DFT results

Ca2LaTaO6 (Pc) by derived from the RPA on formation and cohesion (on r2SCAN's orbitals) => ΔEf per O atom (RPA) -5.68 eV